When Th<sub>2</sub>TiGeO<sub>8</sub> [I-4m2] is calculated with r2SCAN, quasi-harmonic to first order, the mean linear thermal expansion coefficient at 300 K from r2SCAN is 2.4 ppm/°C, the r2SCAN average linear TEC in the range 300–1000 K is 3.3 ppm/°C and the mode-averaged Grüneisen parameter at 300 K calculated with the r²SCAN functional is 0.54.
We ran VASP (PBEsol with hybrid band edges) on the 4H polytype of SiC containing 10^18.7 Al dopant atoms/cm³ after growth at 1600 °C in a 10^0 bar hydrogen ambient with anion share 1 (remark: hydrogen from H2 or its compound with the anion, whichever gives it the lower chemical potential; in holes, at the solubility limit) and found that its log10 of the doping limit in cm⁻³ is 17.01.
When CsMn<sub>4</sub>As<sub>3</sub> [P-3m1] is calculated with r2SCAN+rVV10, the density ρ is 5.06 g cm⁻³, the signed distance to the hull of all other phases (positive above) is 105 meV atom⁻¹ and the cohesive energy is 3.45 eV atom⁻¹.
We ran PBEsol on LaMg2 [P63/mmc] and found that its intrinsic (phonon-limited) resistivity along the easy transport direction at 300 K is 181.79 uOhm cm, its ρ<sub>max</sub>/ρ<sub>min</sub> over crystal directions is 1.27, its ρ<sub>ph</sub>(77 K) from Ziman's resistivity formula is 43.61 uOhm cm, its phonon-limited TCR at 300 K is 0.34 % per K, its Drude relaxation time at 300 K is 4.2 fs and its Drude plasma frequency ω<sub>p</sub> from PBEsol is 2.44 eV.
We ran r2SCAN+rVV10 on RbClF<sub>4</sub> [I4/mcm] and found that its maximum phonon frequency ω<sub>max</sub> at the Gamma point (no NAC) is 539 cm⁻¹, its frequency of the most intense Raman mode in the 120–400 cm⁻¹ range is 395 cm⁻¹, its Raman scattering efficiency of the strongest peak in the 120–400 cm⁻¹ range is 116.0 10⁻⁹ per cm and steradian, its Raman efficiency summed over all non-longitudinal modes between 120 and 400 cm⁻¹ is 355.1 10⁻⁹ per cm and steradian and its peak area of the strongest Raman mode in the 120–400 cm⁻¹ region normalized to the area of the entire spectrum is 21 %.
We ran r2SCAN on La<sub>4</sub>O<sub>5</sub>S [P-3m1] and found that its density ρ is 6.14 g cm⁻³, its signed distance to the hull of all other phases (positive above) is 5 meV atom⁻¹ and its cohesive energy is 6.85 eV atom⁻¹.
When fluorite-type TiH<sub>2</sub> is calculated with r2SCAN, the electronic DOS in a window of about ±0.2 eV centered on the Fermi energy is 0.555 states/eV per atom and the mean magnitude of the group velocity on the Fermi surface is 1.968 10⁵ m/s.
When MgThO3 [Pnma] is calculated with r2SCAN, the ΔH<sub>f</sub> is -3.58 eV atom⁻¹.
Experiment gives PbF2 (Fm-3m) a band gap of 5.0 eV (CaF2 type, approximate) and a density of 7.79 g/cm³ (fluorite, 300 K, X-ray density). We ran r2SCANh on PbF2 [Fm-3m] and found that its computed minimum direct energy gap is 5.82 eV, its computed energy gap including spin-orbit interaction is 5.27 eV, its density ρ is 7.88 g cm⁻³ and its signed distance to the hull of all other phases (positive above) is -197 meV atom⁻¹.
We ran r2SCAN on LiCdAlF<sub>6</sub> [P-31c] and found that its density ρ is 4.26 g cm⁻³, its signed distance to the hull of all other phases (positive above) is -12 meV atom⁻¹ and its cohesive energy is 4.56 eV atom⁻¹.
Experimentally, BeO (P63mc) has a cohesive energy of 6.12 eV per atom (heats of formation). Experimentally, BeO (alpha, hexagonal, P63mc) has a density of 3 g/cm³. When BeO [Fm-3m] is calculated with PBE, the density ρ is 3.43 g cm⁻³, the signed distance to the hull of all other phases (positive above) is 485 meV atom⁻¹ and the cohesive energy is 5.68 eV atom⁻¹.
We ran r2SCAN on Yb<sub>2</sub>Tl [Pnma] and found that its density ρ is 10.37 g cm⁻³, its signed distance to the hull of all other phases (positive above) is -44 meV atom⁻¹, its cohesive energy is 2.48 eV atom⁻¹ and its N(E<sub>F</sub>) is 1.45 per eV per atom.
We ran r2SCAN on In<sub>3</sub>O<sub>3</sub>(BO<sub>3</sub>) [R3] and found that its average volume per atom is 12.0 A^3/atom.
When 2H-AlN (+1.5% uniaxial strain along [1-100]) is calculated with r2SCAN+D3(BJ), the CBM effective mass is 0.31 m_0.
When Y2CBr2 [P-3m1] is calculated with PBEsol, the band gap temperature coefficient near 300 K at fixed lattice is -0.196 meV/K, the PBEsol high-frequency dielectric constant is 10.9, the ε<sub>0</sub> (PBEsol) is 47.7 and the ⟨ħω⟩ of the polar modes (PBEsol) is 44 meV.
Experimentally, ZnS (sphalerite, F-43m) at ambient pressure has a band gap of 3.6 eV. We ran GW (G0W0 from PBEsol) on zinc-blende ZnS (at 5 GPa) and found that its computed minimum direct energy gap is 3.626 eV.